First-principles data

FeAs2 [Pnnm] by GGA-PBEsol → unit cell volume 88.22 Å³, number of atoms in the cell 6